Calculated properties

Crystal	Symmetry	Theory	Result
orthorhombic Ni1 Pd5 Ta4	Cmmm	DFT-r2SCAN	cell volume 309.7 Å³; number of atoms in the cell 20
monoclinic LuOF	-	DFT-HSE06	cell volume V 161.7 Å³; number of atoms in the cell 12; volume per atom 13.48 Å³
monoclinic C1 O4 Si1	C2	r2SCAN+rVV10	cell volume (Z = 26) 2147 Å³
orthorhombic C1 I3 N1 Na4 O1	Pnma	DFT-r2SCAN	volume of the conventional unit cell (40 atoms) 1042 Å³
tetragonal Mn1 Na1 Sb1	P4/nmm	r2SCAN+rVV10	unit cell volume 145.4 Å³; number of atoms in the cell 6; volume per atom 24.23 Å³
orthorhombic Br4 Cl2 O3 Os3	Immm	optB86b-vdW	volume of the unit cell 484.6 Å³; number of formula units Z 2
monoclinic ordered Sn0.5Ge0.125Si0.375	Cm	PET-OMat-S (machine-learned potential)	unit-cell volume (16 atoms) 455.7 Å³; volume per atom 28.48 Å³
monoclinic ordered Ge0.25Si0.75	C2/m	DFT-PBE	cell volume V (16 atoms) 340.3 Å³
rhombohedral O3 Si1 Sn1	R-3	DFT-r2SCAN	unit cell volume (hexagonal axes) 427.5 Å³; number of atoms in the cell 30
Cd4Se2STe	Pm	revTPSS	unit cell volume 237.6 Å³; number of atoms in the cell 8
orthorhombic ordered In0.5Al0.5P0.5As0.5	Pmm2	rMS-RPBEl	unit cell volume 197.7 Å³; number of atoms in the cell 8
trigonal ordered Cd0.25Zn0.75S	P3m1	Stillinger-Weber (force field)	cell volume V 167.7 Å³; number of atoms in the cell 8; volume per atom 20.96 Å³
tetragonal Hg2 Se4 Ti1	I-4	RPBE	cell volume (14 atoms) 442.5 Å³
monoclinic Hf1 O8 Ti2 Zr1	C2/m	DFT-PBEsol	conventional cell volume 243.7 Å³; number of formula units Z 2
cubic Cu3 Ni1	Pm-3m	DFT-PBE	cell volume (4 atoms) 46.60 Å³
tetragonal Al1 Ga1 Na2 O8 Si2	P-4	DFT-r2SCAN	conventional cell volume 188.2 Å³; number of formula units Z 1